Computed values

Task: estimate the r²SCAN result for La3SiO2N3 in No. 42 (remark: signs depend on the cell's orientation).
Answer: Pockels tensor component r33 -5.46 pm/V, Pockels tensor component r13 -2.12 pm/V, Pockels tensor component r23 -1.83 pm/V, Pockels tensor component r42 -1.49 pm/V and Pockels tensor component r51 -1.39 pm/V

Q: What does r²SCAN give for the (0001) surface plane of Sc9Mg3O2 in No. 164?
A: The specific surface energy is 1.22 J/m².

Q: What does PBEsol+DMFT give for Pt4Ni in No. 87?
A: The max. long-lived d moment (PM state) is 0.430 μB, the largest instantaneous d-shell magnetic moment is 1.055 μB and the quasi-particle mass in units of the bare band mass is 1.341.

Q: What does r²SCAN give for AgMgPt2O6 in No. 65 (at T = 300 K)?
A: The Λ_median of heat-carrying phonons is 59 nm, the median speed of heat-carrying phonons is 2.9 km/s and the median heat-carrier lifetime is 19 ps.

Q: What does DD-r2SCANH with spin-orbit coupling give for HP-bismuth oxide in No. 159?
A: The theoretical energy band gap is 2.91 eV.
Experiment gives Bi2O3 (α, monoclinic, P21/c) a band gap of 2.8 eV.

Q: What does r²SCAN give for the P_Ge–B_Ge center in germanium?
A: The lowest energy found at a separation of 4.01 Å relative to the nearest-neighbor pair (charge state 0) is 0.00 eV, the lowest energy found at a separation of 4.71 Å relative to the nearest-neighbor pair (charge state 0) is -0.01 eV and the lowest energy found at a separation of 5.68 Å relative to the nearest-neighbor pair (charge state 0) is 0.04 eV.

Q: What does r2SCAN+rVV10 give for amorphous 58.5Ta2O5–37.4ZrO2–4.1Nb2O5 (mol%) (remark: a learned potential made the glass; this method failed its lab check; its conductivities tend to be low)?
A: The Allen–Feldman thermal conductivity κAF at T = 100 K is 0.360 W/m-K, the Allen–Feldman thermal conductivity κAF at T = 150 K is 0.485 W/m-K, the Allen–Feldman thermal conductivity κAF at T = 200 K is 0.577 W/m-K, the Allen–Feldman thermal conductivity κAF at T = 250 K is 0.645 W/m-K, the Allen–Feldman thermal conductivity κAF at T = 400 K is 0.763 W/m-K and the Allen–Feldman thermal conductivity κAF at T = 500 K is 0.802 W/m-K.

Q: What does r²SCAN give for La3Ni4Zn4 in No. 71?
A: The average net Bader charge per La atom is 1.32 e, the average net Bader charge per Ni atom is -0.80 e and the average net Bader charge per Zn atom is -0.19 e.

Q: What does r²SCAN give for Pd6PtAg2 in C2/m?
A: The C11 is 232 GPa, the C12 is 143 GPa, the C13 is 120 GPa, the C22 is 205 GPa, the C23 is 150 GPa and the C33 is 232 GPa.

Q: What does r2SCAN with HSE06 band edges give for Zr on Y's site in YCuS2 in Pnma (in the growth that favours it most)?
A: The defect formation energy with EF halfway between the VBM and CBM is 0.54 eV.

Q: What does HSE06 give for Cu2NiF6 in C2/m?
A: The high-frequency dielectric constant is 2.52, the refraction index is 1.59, the refractive index anisotropy (Δn) is 0.094, the sub-bandgap reflectance is 0.051 and the αe is 8.09 Å³ per formula unit.

Task: estimate the r2SCAN+rVV10 result for C8H24Cl4N2Pd in No. 136.
Answer: ΔE_hull 102 meV atom⁻¹, E_coh per atom 3.82 eV atom⁻¹ and crystal density 1.61 g/cc

Q: What does HSE06 give for SrMgPt2Zn in No. 119?
A: The theoretical energy band gap is 0.00 eV.

Task: estimate the HSE06 result for a vanadium-on-Pt substitution in α-platinum dioxide in No. 186.
Answer: E(+1/0) - E_VBM 0.19 eV, E_CBM - E(+1/0) 2.85 eV, E(0/-1) - E_VBM 1.64 eV and E_CBM - E(0/-1) 1.41 eV

Q: What does r²SCAN give for TaFe2Ru in No. 216?
A: The mean Ta Bader volume is 13.3 Å³, the mean Fe Bader volume is 12.0 Å³ and the mean Ru Bader volume is 17.6 Å³.

Task: estimate the r2SCAN+U shifted to the HSE06 gap result for BaLaMnO4 in Pnma.
Answer: a-axis refractive index at 589 nm 2.12, b-axis refractive index at 589 nm 2.17 and n (E ∥ c, λ = 589 nm) 2.13

Q: What does r²SCAN give for Sn4GeTe5 in I4 (+1% biaxial strain in the (001) plane)?
A: The hole effective mass mh* harmonically averaged over directions is 0.122 m_e, the strain-induced change in total energy is 2.202 meV atom⁻¹ and the avg. in-plane stress (+ = tension) is 1.171 GPa.

Task: estimate the r²SCAN result for Y12SnSi4S28 in P1.
Answer: C45 -1.7 GPa, C46 0.0 GPa and C56 2.7 GPa

Task: estimate the r²SCAN result for Pt2Ga3 on top of AlN (0001).
Answer: interfacial energy γ 1.89 J/m²

Q: What does r²SCAN give for SmZn3 in Pnma?
A: The Im ε_inter at ħω = 0.5 eV is 55, the Im ε_inter at ħω = 0.75 eV is 47, the Im ε_inter at ħω = 1 eV is 39, the Im ε_inter at ħω = 1.25 eV is 38, the Im ε_inter at ħω = 1.5 eV is 25 and the Im ε_inter at ħω = 2 eV is 22.

Task: estimate the HSE06 result for C16H15N3O2S in No. 2.
Answer: theoretical smallest direct gap 2.87 eV and theoretical band-gap energy (incl. SOC) 2.87 eV

Q: What does r2SCAN+rVV10 give for I41/amd YSi2(101) on Pna21 MgSiN2(100) (remark: this method failed a lab check: work of separation)?
A: The work of separation is 1.88 J/m².

Task: estimate the r²SCAN result for Cu_i^{×} in ordered In0.375Al0.625P0.75Sb0.25 in No. 8 (48-atom supercell, elemental reference states) (remark: doubtful: a label or description may not fit the structure that was computed).
Answer: formation energy 1.51 eV

Q: What does r2SCAN+U give for CsCaTiF6 in No. 12?
A: The ΔE_hull is 43 meV atom⁻¹ and the crystal density is 3.37 g/cc.